Computed values

Within r²SCAN, BaCO3 (C2/c) is found to have a field gradient Vzz (C) of 3.04 ×10²¹ V/m² and a field gradient's asymmetry (C) of 0.04.
tetragonal Al3 Cu1 Gd1 (I4mm, no. 107) was studied in r²SCAN, where its field gradient Vzz (Gd) equals 7.82 ×10²¹ V/m², its field gradient's asymmetry (Gd) equals 0.01, its quadrupole coupling size (Gd) equals 240 MHz, its highest NQR line (Gd) equals 120 MHz, its field gradient Vzz (Cu) equals 0.75 ×10²¹ V/m² and its field gradient's asymmetry (Cu) equals 0.02.
trigonal Bi1 Mn1 O6 Sb1 (P-31c, no. 163) was studied in r2SCAN+U, where its field gradient Vzz (Bi) equals -11.4 ×10²¹ V/m², its field gradient's asymmetry (Bi) equals 0.00, its quadrupole coupling size (Bi) equals 117 MHz, its highest NQR line (Bi) equals 19.5 MHz, its field gradient Vzz (Mn) equals 0.35 ×10²¹ V/m² and its field gradient's asymmetry (Mn) equals 0.09.
tetragonal Nb4 Si3 W1 (I4/mcm, no. 140) was studied in r²SCAN, where its field gradient Vzz (Nb) equals -1.43 ×10²¹ V/m², its field gradient's asymmetry (Nb) equals 0.20, its quadrupole coupling size (Nb) equals 11.1 MHz, its highest NQR line (Nb) equals 1.84 MHz, its field gradient Vzz (W) equals -21.4 ×10²¹ V/m² and its field gradient's asymmetry (W) equals 0.00.
trigonal Ag1 F6 Mg1 Rh1 (P-31c, no. 163) was studied in r²SCAN, where its field gradient Vzz (Rh) equals -2.17 ×10²¹ V/m², its field gradient's asymmetry (Rh) equals 0.00, its field gradient Vzz (F) equals 13.3 ×10²¹ V/m² and its field gradient's asymmetry (F) equals 0.52.
Within r2SCAN+U, LaCrWO6 (P-31c) is found to have a field gradient Vzz (La) of -6.93 ×10²¹ V/m², a field gradient's asymmetry (La) of 0.00, a quadrupole coupling size (La) of 34.5 MHz, a highest NQR line (La) of 7.40 MHz, a field gradient Vzz (Cr) of 0.019 ×10²¹ V/m² and a field gradient's asymmetry (Cr) of 0.00.
tetragonal B1 Ge1 Li1 O4 (I-4, no. 82) was studied in r²SCAN, where its field gradient Vzz (Li) equals 0.143 ×10²¹ V/m², its field gradient's asymmetry (Li) equals 0.00, its quadrupole coupling size (Li) equals 0.139 MHz, its highest NQR line (Li) equals 0.069 MHz, its field gradient Vzz (Ge) equals 2.94 ×10²¹ V/m² and its field gradient's asymmetry (Ge) equals 0.00.
orthorhombic Cu1 Te2 Y1 (Pnma, no. 62) was studied in r2SCAN+rVV10, where its field gradient Vzz (Y) equals 0.56 ×10²¹ V/m², its field gradient's asymmetry (Y) equals 0.36, its field gradient Vzz (Cu) equals -2.31 ×10²¹ V/m², its field gradient's asymmetry (Cu) equals 0.85, its quadrupole coupling size (Cu) equals 12.3 MHz and its highest NQR line (Cu) equals 6.84 MHz.